1. Hf6Ni2S (space group C2/m): DFT (r2SCAN) volume of the unit cell (Z = 2) 336.6 Å³